| Compound | Space group | System | Method | Remark | Seebeck coefficient at 600 K and a carrier concentration of 1e+18 cm⁻³ [uV/K] | Seebeck coefficient at 600 K and a carrier concentration of 1e+19 cm⁻³ [uV/K] | Seebeck coefficient at 600 K and a carrier concentration of 1e+20 cm⁻³ [uV/K] | Seebeck coefficient at 600 K and a carrier concentration of 1e+21 cm⁻³ [uV/K] |
|---|---|---|---|---|---|---|---|---|
| half-Heusler FeZrTe | - | free holes | r²SCAN + spin-orbit coupling | The undoped crystal's own electrons and holes change the coefficient by 10 μV/K or more up to 10¹⁸ per cm³ at 900 K, and the second set's often at heavier doping and lower temperature too. Those values hang on the gap, and on giving electrons and holes the same relaxation time. r2SCAN usually makes a gap too narrow. HSE06 gives these bands a gap of 1.77 eV | 768 | 570 | 373 | 186 |
| K(NH3)2NH2 | #20 | free holes | r²SCAN + spin-orbit coupling | The holes are so heavy that they may hop rather than move in bands, which the calculation assumes | 809 | 611 | 412 | 213 |
| full-Heusler Ba2AuSb | - | CB electrons | r²SCAN + spin-orbit coupling | The undoped crystal's own electrons and holes change the coefficient by 10 μV/K or more up to 10¹⁹ per cm³ at 900 K, and the second set's often at heavier doping and lower temperature too. Those values hang on the gap, and on giving electrons and holes the same relaxation time. r2SCAN usually makes a gap too narrow. HSE06 gives these bands a gap of 0.90 eV | -591 | -395 | -210 | -77 |
| Ba2SrTeO6 | #148 | CB electrons | r²SCAN + spin-orbit coupling | - | -492 | -296 | -125 | -71 |
| ordered Cs0.4Li0.6I | #12 | free holes | r²SCAN + spin-orbit coupling | - | 627 | 429 | 239 | 86 |
| MoTe2 | P-6m2 | electrons | HSE06 + spin-orbit coupling | - | -689 | -491 | -296 | -126 |
| LuBiO4 | C2/c | holes | r²SCAN + spin-orbit coupling | The undoped crystal's own electrons and holes change the coefficient by 10 μV/K or more up to 10¹⁹ per cm³ at 900 K, and the second set's often at heavier doping and lower temperature too. Those values, of which some even have their sign reversed, hang on the gap, and on giving electrons and holes the same relaxation time. r2SCAN usually makes a gap too narrow. HSE06 gives these bands a gap of 2.07 eV | 786 | 590 | 393 | 206 |
| SrNb2V2O11 | #8 | CB electrons | r²SCAN + spin-orbit coupling | - | -683 | -485 | -297 | -150 |